Simulation summary

compound  space group  theory  remark  result
Ga₄Al₂As₃P₃  P3m1, #156  PET-OMAD-S (machine-learned potential)  -  unit-cell volume 257.7 Å³; number of formula units Z 1; volume per atom 21.47 Å³
VMn2Sb3  R-3c  r2SCAN meta-GGA  -  unit-cell volume (hexagonal axes) 776.5 Å³; number of formula units Z 6
Ba2MgPt2  Immm  r2SCAN meta-GGA  -  unit-cell volume 274.8 Å³; number of formula units Z 2; volume per atom 27.48 Å³
NiAuIn  Imma, #74  HSE06 hybrid DFT  -  unit-cell volume 220.8 Å³; number of formula units Z 4
zinc-blende GaAs  -  r2SCAN meta-GGA  -  unit-cell volume (Z = 4) 181.9 Å³; volume per atom 22.74 Å³
CaTi₅O₁₁  Pnma, #62  r2SCAN meta-GGA  -  unit-cell volume 807.2 Å³; number of formula units Z 4
Sn2NCl  R-3m  optB88-vdW  -  unit-cell volume (hexagonal axes) 251.3 Å³; number of atoms in the cell 12
PdTe  P4₂/m, #84  GGA-PBEsol  -  unit-cell volume (Z = 8) 378.3 Å³
elpasolite Cs₂AgBiCl₆  -  CHGNet 0.3.0+D3(BJ) (machine-learned potential)  -  unit-cell volume (Z = 4) 1249 Å³; volume per atom 31.22 Å³
TiGe  P4/mmm, #123  GGA-PBEsol  -  unit-cell volume 101.0 Å³; number of atoms in the cell 6
TaZn₂  Fd3̄m, #227  PET-MAD-S 1.6 (machine-learned potential)  -  unit-cell volume (Z = 8) 348.4 Å³
In₂AlAs₃  Cc, #9  GGA-PBEsol  -  unit-cell volume (24 atoms) 630.4 Å³
VMoMnFeAl  R3m  GGA-PBEsol  -  unit-cell volume (hexagonal axes) 183.9 Å³; number of formula units Z 3
YAl₃N₄  R3m, #160  PET-OMat-S (machine-learned potential)  -  unit-cell volume (hexagonal axes, 24 atoms) 297.6 Å³
LaGaSe₂  Pmn2₁, #31  AM05  -  unit-cell volume (8 atoms) 192.4 Å³
Nb₂GaP  R3̄m, #166  r²SCAN+SOC  -  unit-cell volume (hexagonal axes) 205.0 Å³; number of atoms in the cell 12
InAlSb₂  P4̄m2, #115  PET-OMat-S+D3(BJ) (machine-learned potential)  -  unit-cell volume 127.7 Å³; number of formula units Z 1
HgTaO₃  P3̄1m, #162  r²SCAN+D4  -  unit-cell volume 181.9 Å³; number of atoms in the cell 10; volume per atom 18.19 Å³
RhPd  I4₁/amd, #141  HISS  -  unit-cell volume 112.4 Å³; number of formula units Z 4
CaZr₂SO₈  Cmmm, #65  GGA-PBEsol  -  unit-cell volume (Z = 2) 272.4 Å³
InBiS3  Cmc21  MACE-MPA-0+D3(BJ) (machine-learned potential)  -  unit-cell volume (Z = 4) 494.8 Å³; volume per atom 24.74 Å³
LiBS₂  R3m, #160  GGA-PBEsol  -  unit-cell volume (hexagonal axes) 178.1 Å³; number of atoms in the cell 12
Sn2CO6  C2  PBE+rVV10L  doubtful: it relaxed to a cell whose proportions differ from the given one's by over 8%  unit-cell volume (18 atoms) 223.1 Å³; volume per atom 12.40 Å³
Hg₄Te₂SeS  I4̄, #82  r²SCAN+rVV10  -  unit-cell volume (16 atoms) 492.8 Å³; volume per atom 30.80 Å³